First-principles data

Formula; Space group; System; Method; Remark; Result; expt.
orthorhombic ordered Mo₀.₅W₀.₅Pt₂; Pmmm, #47; 1/1 SL; r2SCAN meta-GGA; -; density of electronic states g(E) within roughly 0.4 eV on either side of the Fermi level 0.536 states/eV per atom; -
monoclinic LaSc₅O₉; Cm, #8; uniaxially strained by -1.6% along [010]; r2SCAN meta-GGA; -; "lowest optical phonon frequency at Γ (imaginary shown as negative) 98.66 cm^-1; average ε∞ 4.623; polarization-averaged long-wavelength refractive index 2.150"; -
orthorhombic ordered Cd₀.₂₅Zn₀.₇₅O; Pmn2₁, #31; holes; r2SCAN+SOC; The undoped crystal's own electrons and holes change the coefficient by 10 μV/K or more up to 10¹⁹ per cm³ at 900 K, and the second set's often at heavier doping and lower temperature too. Those values, of which some even have their sign reversed, hang on the gap, and on giving electrons and holes the same relaxation time. r2SCAN usually makes a gap too narrow. HSE06 gives these bands a gap of 1.98 eV; "S (600 K, doping 1e+18 cm⁻³) 726 μV K⁻¹; S (600 K, doping 1e+19 cm⁻³) 537 μV K⁻¹; S (600 K, doping 1e+20 cm⁻³) 342 μV K⁻¹; S (600 K, doping 1e+21 cm⁻³) 166 μV K⁻¹"; -
rhombohedral ordered Na₀.₅Li₀.₅H; R3̄m, #166; -; r2SCAN meta-GGA; -; "Li–H nearest-neighbor distance 2.14 angstrom; Na–H nearest-neighbor distance 2.31 angstrom"; -
orthorhombic BiScS₃; Pnma, #62; -; r2SCAN meta-GGA; -; "calculated smallest direct band-gap energy Eg,dir 2.17 eV; calculated band gap including spin-orbit coupling 1.60 eV"; -
monoclinic PrSBr; P2₁/c, #14; -; r2SCAN+rVV10; 4f levels left out; "distance to the convex hull 0.0 meV/atom; density 4.88 g/cm3"; density = 4.96 g/cm³ (β, monoclinic, X-ray density)
rhombohedral TaNbCo₃Ni; R3m, #160; -; SevenNet-l3i5 (machine-learned potential); -; lowest optical phonon frequency at Γ (imaginary shown as negative) 64.67 cm^-1; -
trigonal WHfSe₃Te; P3m1, #156; with the lattice vectors of WTiSe₃Te; rVV10; -; lowest optical phonon frequency at Γ (imaginary shown as negative) 14.57 cm^-1; -
monoclinic Sr₃Au₃Zn₈; C2/m, #12; -; r2SCAN meta-GGA; -; "abs. cross section per particle volume (small sphere in water, 400–700 nm) 20 μm²/μm³; abs. cross section per particle volume (small sphere in water, 700–1350 nm) 3.9 μm²/μm³"; -
α-Mn₃O₄; -; -; r2SCAN+U; -; ΔHf -2.06 eV/atom; formation enthalpy = -1387 kJ/mol, or -2.053 eV/atom (hausmannite, 298 K)
shannonite (Pb₂O(CO₃)); -; V_C×, under carbon-rich conditions; r2SCAN meta-GGA; -; total moment difference (final − initial) 0.0 Bohr magnetons; -
tetragonal Zn₄O₃S; I4̄2m, #121; at a pressure of 12 GPa; r2SCAN meta-GGA; -; "lowest optical phonon frequency at Γ (imaginary shown as negative) 103.8 cm^-1; average ε∞ 4.807; polarization-averaged long-wavelength refractive index 2.192"; -
AgCd2AlTe4; I-42m; -; r2SCAN+rVV10; -; "average Bader volume per Ag atom 25.7 Å3; average Bader volume per Cd atom 24.2 Å3; average Bader volume per Al atom 8.5 Å3; average Bader volume per Te atom 44.1 Å3"; -
cubic KEuIrH₆; F4̄3m, #216; -; r2SCAN shifted to the HSE06 gap; -; "static refractive index n(0) 1.95; high-frequency dielectric constant ε∞ 3.80; 589 nm refractive index 2.07; optical absorption edge at 1 μm⁻¹ (direct transitions only) 2.40 eV; calculated excess of the optical onset over the energy gap 0.01 eV; optical absorption edge at 10 μm⁻¹ (direct transitions only) 2.80 eV"; -
tetragonal Cs₃MnF₇; P4/mbm, #127; -; r2SCAN+U; -; "occupation n_5p per Cs atom 6.0; Cs 5p-band center vs. VBM (occupied states) -5.58 eV; occupation n_3d per Mn atom 4.6; Mn 3d-band center vs. VBM (occupied states) -4.55 eV; occupation n_2p per F atom 5.7; F 2p-band center vs. VBM (occupied states) -2.76 eV"; -
B2 W₀.₅Mo₀.₅; -; -; r2SCAN meta-GGA; -; "shear elastic modulus 143 GPa; Young's modulus (Y) 371 GPa; Poisson ratio (ν) 0.29; density 14.7 g/cm3; bulk modulus −V(∂P/∂V) 298 GPa; universal anisotropic index 0.10"; -
zircon-type HfSiO₄; -; V_Hf-Si_Hf; PBE0; Si_Hf–v_Hf(-4) may not be converged; (4-/2-) defect level above the top of the valence band 2.29 eV; -
orthorhombic ordered KI₀.₅Br₀.₅; Pmmn, #59; -; r2SCAN+rVV10; -; "c-axis electron effective mass 0.37 m0; conduction-band effective mass along b 0.37 m0; me*[100] 0.38 m0"; -
tetragonal Li₂CN₂; I4/mmm, #139; -; r2SCAN meta-GGA; -; "C11 65.9 GPa; C12 31.0 GPa; C13 44.0 GPa; C33 147 GPa; C44 5.9 GPa; C66 35.7 GPa"; -
hexagonal Ba₅Zn₆; P6̄m2, #187; -; r2SCAN meta-GGA; -; "density of electronic states g(E) within roughly 0.4 eV on either side of the Fermi level 0.809 states/eV per atom; modulus of rigidity (Hill average) 10.40 GPa; Young's modulus (Voigt–Reuss–Hill average) 27.15 GPa; elastic stiffness coefficient c11 35.69 GPa; elastic stiffness coefficient c12 18.44 GPa; elastic stiffness coefficient c13 15.85 GPa"; -
SrCaAg2Ga2; P-3m1; -; MACE-MPA-0 (machine-learned potential); -; ΔHf -0.39 eV/atom; -
monoclinic Ba₂CaP₂; P2₁/c, #14; conduction electrons; r2SCAN+SOC; -; "S (300 K, doping 1e+18 cm⁻³) -562 μV K⁻¹; S (300 K, doping 1e+19 cm⁻³) -364 μV K⁻¹; S (300 K, doping 1e+20 cm⁻³) -172 μV K⁻¹; S (300 K, doping 1e+21 cm⁻³) -38 μV K⁻¹"; -
Ca4Mn3O3(BO3)3(CO3); P63; -; r2SCAN+U; -; "average Bader volume per Ca atom 12.0 Å3; average Bader volume per Mn atom 7.8 Å3; average Bader volume per B atom 1.6 Å3; average Bader volume per C atom 2.9 Å3; average Bader volume per O atom 13.9 Å3"; -
alpha-SnO; P4/nmm, #129; S_O, defect formation energy minimized over growth conditions; r2SCAN+rVV10 with HSE06 band edges; -; defect formation energy at mid-gap 1.59 eV; -
hexagonal Tb₅NiPb₃; P6₃/mcm, #193; -; r2SCAN meta-GGA; has imaginary modes; "frequency of the most unstable phonon mode -28 cm^-1; phonon cut-off frequency ν_max 151 cm^-1"; -
monoclinic Zr₂TiNi₃PdAs₄; Pm, #6; -; r2SCAN meta-GGA; -; "orbital-resolved DOS at EF for Zr 4d (eV⁻¹ per Zr atom) 0.27; orbital-resolved DOS at EF for Ti 3d (eV⁻¹ per Ti atom) 0.61; orbital-resolved DOS at EF for Ni 3d (eV⁻¹ per Ni atom) 0.20; orbital-resolved DOS at EF for Pd 4d (eV⁻¹ per Pd atom) 0.098; orbital-resolved DOS at EF for As 4s (eV⁻¹ per As atom) 0.006; orbital-resolved DOS at EF for As 4p (eV⁻¹ per As atom) 0.075"; -
monoclinic NaYMgWO₆; P2₁, #4; -; r2SCAN meta-GGA; -; "C11 243 GPa; C12 95.5 GPa; C13 89.3 GPa; C22 243 GPa; C23 90.9 GPa; C33 234 GPa"; -
I4/m Zr5Te4(100) on F-43m GaN(110); -; -; r2SCAN+rVV10; this method failed a lab check: work of separation; ideal work of separation 0.58 J m⁻²; -
tetragonal MgBeSe₂; I4̄2d, #122; Br_Se, defect formation energy minimized over growth conditions; r2SCAN with HSE06 band edges; further charges may be stable; defect formation energy at mid-gap 0.65 eV; -
tetragonal SrRhAl₄Si₂; P4/mmm, #123; (102)-oriented surface; r2SCAN meta-GGA; -; workfunction 4.10 eV; -
triclinic Hf₇WO₁₆; P1, #1; -; r2SCAN0; the magnetic order is undecided; "largest atomic magnetic moment 0.93 Bohr magnetons; spontaneous magnetization 0.09 T; energy of the lowest non-ferromagnetic order relative to the ferromagnetic state 0.0 meV per magnetic atom"; -
orthorhombic CaNi₂GeN; Cmcm, #63; -; r2SCAN meta-GGA; -; "size of the Ni NMR quadrupolar coupling CQ 8.33 MHz; Ni NQR frequency ν_NQR (highest line) 4.42 MHz; zz component of the Ge electric-field-gradient tensor in its principal axis system 6.04 ×10²¹ V/m²; Ge-site field-gradient asymmetry parameter 0.41; size of the Ge NMR quadrupolar coupling CQ 28.6 MHz; Ge NQR frequency ν_NQR (highest line) 4.70 MHz"; -